Computed values

formula	space group	functional	remark	result	observed
PdGeTe4	P2/m	HSE06	-	calculated band gap with spin-orbit coupling 0.00 eV	-
amorphous 78GeO₂·22PbO	-	r2SCAN+rVV10	a learned potential made the glass	density 5.008 g/cm³; Young's modulus 39.659 GPa; mean coordination of the cations 4.421; mean bond length 1.976 Å; formation energy -1.676 eV/atom	-
Ba₂BeH₆	P3̄m1, no. 164	r2SCAN	-	energy above hull 97 meV/atom; cohesive energy 2.90 eV/atom; density 4.33 g/cm³	-
Fe₂Co₃Si	Cmmm, no. 65	r2SCAN	-	interband ε2 (3 eV) 17; interband ε2 (5 eV) 6.5	-
WMoNi₂P₄	P6̄m2, no. 187	r2SCAN	-	mean interband ε2 from 800 to 2500 nm 25	-
D019 Mn₃Ga	P6₃/mmc, no. 194	r2SCAN+DMFT at 600 K with a fixed double counting, paramagnetic	-	paramagnet's gap by DMFT 0.0 eV; largest instantaneous local moment along one axis by DMFT 3.35 μB; lasting local moment by DMFT 3.04 μB	Mn3Ga (tetragonal DO22, I4/mmm): band gap 0 eV (a metal, no gap)
Zr₂Pd₃Si₄	Cmce, no. 64	r2SCAN	-	reflectance (450 nm) 47 %; reflectance (550 nm) 49 %; reflectance (633 nm) 49 %; reflectance (650 nm) 50 %	-
ScPd₅Ag₂	I4/mmm, no. 139	r2SCAN	-	elastic constant (C11) 189 GPa; elastic constant (C12) 115 GPa; elastic constant (C13) 132 GPa; elastic constant (C33) 185 GPa; elastic constant (C44) 77.6 GPa; elastic constant (C66) 66.9 GPa	-